Computed values

Task: estimate the r2SCAN result for CaYAgZn [P4mm].
Answer: CIE L* 74, color coordinate a* 2, b* (CIELAB color) 8 and CIELAB chroma 8

Task: estimate the vdW-DF3-opt1 result for BePbS2 [Pmc21] (remark: without LO-TO splitting).
Answer: maximum zone-center phonon frequency (no LO-TO splitting) 567 1/cm

Q: What does PBEsol give for RaSrSTe [No. 160]?
A: The elastic stiffness coefficient c$_{13}$ is 28.66 GPa, the elastic stiffness coefficient c$_{33}$ is 61.60 GPa, the elastic stiffness coefficient c$_{44}$ is 30.90 GPa, the Poisson's ratio from the Hill-averaged bulk and shear moduli is 0.263, the polycrystalline longitudinal sound velocity is 3.479 km s⁻¹ and the polycrystalline shear wave velocity is 1.972 km s⁻¹.

Task: estimate the r2SCAN result for KRhCdH$_{6}$ [No. 149].
Answer: K-site V$_{zz}$ -1.71 ×10²¹ V/m², K quadrupolar asymmetry parameter η$_{Q}$ 0.00, magnitude of e²qQ/h at the K site 2.50 MHz, highest nuclear quadrupole resonance frequency of potassium 1.25 MHz, Rh-site V$_{zz}$ 0.067 ×10²¹ V/m² and Rh quadrupolar asymmetry parameter η$_{Q}$ 0.00

Q: What does r2SCAN give for Ag$_{2}$B$_{4}$O$_{7}$ [No. 2]?
A: The electron band mass is 0.65 m_0.

Task: estimate the HSE06 result for InPuF6 [Fm-3m].
Answer: calculated E$_{g}$ (direct) 3.46 eV

Q: What does r2SCAN+rVV10 give for C$_{8}$H$_{8}$N$_{4}$S [No. 2]?
A: The electron band mass is 7.60 m_0.

Task: estimate the r2SCAN+rVV10 result for Ca$_{4}$AsI$_{5}$ [No. 12].
Answer: As-site V$_{zz}$ -0.77 ×10²¹ V/m², As quadrupolar asymmetry parameter η$_{Q}$ 0.80, magnitude of e²qQ/h at the As site 5.80 MHz and highest nuclear quadrupole resonance frequency of arsenic 3.19 MHz

Task: estimate the r2SCAN+rVV10 result for La$_{2}$O$_{3}$-MgO-SiO$_{2}$ glass (molar ratio 47.1:42.6:10.3) (remark: a learned potential made the glass; this method failed its lab check; its conductivities tend to be low).
Answer: Allen-Feldman thermal conductivity at 300 K 0.777 W m-1 K-1 and thermal diffusivity a (T = 300 K) 0.355 mm²/s

Task: estimate the r2SCAN+rVV10 result for MgCu2-type YPt$_{2}$(100)/orthorhombic Sr$_{2}$Sn(001) (remark: this method failed a lab check: work of separation).
Answer: W$_{sep}$ 1.93 J m⁻²

Q: What does r2SCAN give for La$_{12}$Pd$_{5}$In [No. 71]?
A: The La-5d N(E$_{F}$) per eV per La atom is 0.99, the La-4f N(E$_{F}$) per eV per La atom is 0.10, the Pd-4d N(E$_{F}$) per eV per Pd atom is 0.11, the In-5s N(E$_{F}$) per eV per In atom is 0.024 and the In-5p N(E$_{F}$) per eV per In atom is 0.44.

Q: What does r2SCAN shifted to the HSE06 gap give for Ag$_{2}$ZrSeS$_{2}$ [No. 12]?
A: The calculated offset of the absorption onset above the band gap is 0.17 eV, the optical absorption edge at 10 μm⁻¹ (direct transitions only) is 2.21 eV, the α at 589 nm (direct transitions only) is 4.4 per μm and the η$_{max}$ of an ideal 0.5 μm thick solar cell (direct transitions only) is 23.5 %.

Q: What does r2SCAN give for EuCoSiN [No. 129]?
A: The DOS at E$_{F}$ is 0.72 per eV per atom.

Q: What does r2SCAN give for NbNiRuCu [Pmmm] (remark: metallic, and in good metals electrons carry most of the heat)?
A: The electronic contribution to the thermal conductivity at 300 K (Wiedemann–Franz law) is 58 W m-1 K-1, the K/G is 2.25, the speed of longitudinal sound waves is 6.06 km s⁻¹, the transverse sound velocity is 3.20 km s⁻¹, the v$_{m}$ is 3.58 km s⁻¹, the Debye temperature is 451 K and the minimum phonon thermal conductivity is 1.2 W m-1 K-1.

Q: What does HSE06 give for Ta$_{5}$Co [No. 65]?
A: The V/N is 17.0 Å^3/atom.

Task: estimate the r2SCAN+rVV10 result for a (0 1 0)-oriented surface of sinhalite (MgAlBO$_{4}$).
Answer: surface ionization potential 5.11 eV

Q: What does r2SCAN+U+rVV10 shifted to the HSE06 gap give for C$_{4}$H$_{20}$MnN$_{2}$O$_{10}$S$_{2}$ [No. 2]?
A: The principal refractive index at 589 nm (axis inclined 37° to c) is 1.59, the 589 nm refractive index along an indicatrix axis inclined at 23° to b is 1.64 and the refractive index at 589 nm for light polarized at 6° to a is 1.64.

Q: What does r2SCAN give for ZnGa$_{2}$ON$_{2}$ [No. 156]?
A: The density is 5.99 g/cm3, the energy relative to the most stable decomposition products is 12 meV per atom and the cohesive energy of the solid is 4.24 eV/atom.

Task: estimate the r2SCAN result for GdWO$_{4}$Br (gadolinium bromide tungstate) [No. 2] (at 300 K).
Answer: v$_{median}$ of heat-carrying phonons 1.4 km s⁻¹

Q: What does PBEsol give for CuAg3Si2Se6 [P1] (at 4 GPa)?
A: The V/N is 20.9 Å^3/atom.

Task: estimate the HSE06 result for Sr$_{2}$Ca$_{2}$Dy$_{2}$NiAl$_{2}$O$_{11}$ [No. 12] (remark: 4f levels left out).
Answer: calculated E$_{g}$ (direct) 3.57 eV

Q: What does r2SCAN give for kappa-phase Zr$_{9}$Mo$_{4}$O$_{3}$ (at 300 K)?
A: The median phonon MFP for thermal transport is 68 nm, the v$_{median}$ of heat-carrying phonons is 2.9 km s⁻¹ and the median τ of heat-carrying phonons is 21 ps.

Task: estimate the HSE12 result for CaMg$_{5}$As$_{4}$ [No. 164].
Answer: lowest ω$_{opt}$(Γ) (< 0 if imaginary) 62.24 1/cm

Task: estimate the HSE06 result for ThSi$_{3}$O$_{8}$ [No. 12].
Answer: calculated band-gap energy 6.25 eV

Q: What does PBEsol give for delta2-molybdenum mononitride (+3.6% shear strain between [11-20] and [1-100])?
A: The DOS near E$_{F}$ (about ±0.2 eV) is 0.469 states/eV per atom, the avg. Fermi velocity v$_{F}$ is 6.895 10⁵ m/s, the ΔE vs. the undeformed cell is 7.636 meV per atom and the σ$_{shear}$ is 7.028 GPa.

Task: estimate the r2SCAN+rVV10 result for amorphous Si24Ge16S44Se16 (remark: a learned potential made the glass).
Answer: density 2.75 g/cm3

Q: What does r2SCAN+rVV10 give for C15H10KNO5 [P21]?
A: The V/N is 9.6 Å^3/atom.

Q: What does MACE-MPA-0 (machine-learned potential) give for Sr2SiCN4 [C2/m] (-0.8% biaxial strain in the (001) plane)?
A: The ΔE vs. the undeformed cell is 0.433 meV per atom and the avg. in-plane stress (+ = tension) is -0.438 GPa.

Task: estimate the r2SCAN result for Ag$_{12}$ZnSn$_{3}$ [No. 123].
Answer: shortest Ag–Ag distance 2.82 Å, NN Ag–Zn separation 2.82 Å and NN Ag–Sn separation 2.97 Å

Task: estimate the r2SCAN result for Sn4SSe3 [R-3m] (-1.2% uniaxial strain along [1-100]).
Answer: lowest ω$_{opt}$(Γ) (< 0 if imaginary) -58.86 1/cm

Q: What does r2SCAN+rVV10 give for C15H10BrFO3S [P-1]?
A: The m$_{h}$* along a is 1.6 m_0.

Q: What does r2SCAN+rVV10 shifted to the HSE06 gap give for Cs2HgBr4 [Pnma]?
A: The index of refraction along a at a wavelength of 589 nm is 1.89, the n (E ∥ b, λ = 589 nm) is 1.88 and the n$_{c}$(589 nm) is 1.84.